First-principles data

formula & space group & system & functional & Seebeck coefficient at 300 K (doping 1e+18 per cm³) [μV/K] & Seebeck coefficient at 300 K (doping 1e+19 per cm³) [μV/K] & Seebeck coefficient at 300 K (doping 1e+20 per cm³) [μV/K] & Seebeck coefficient at 300 K (doping 1e+21 per cm³) [μV/K] \\
\hline
RhPS$_{4}$ & P-1 & p-type conduction & HSE06 + SOC & 647 & 450 & 258 & 100 \\